Calculated properties

Q: What does r2SCAN+rVV10 give for Pt3Fe4 in R3?
A: The cell volume (hexagonal axes) is 285.2 Å³ and the number of atoms in the cell is 21.

Q: What does r²SCAN give for NbMoC2 in P-62m?
A: The cell volume is 131.3 Å³, the number of atoms in the cell is 12 and the volume per atom is 10.94 Å³.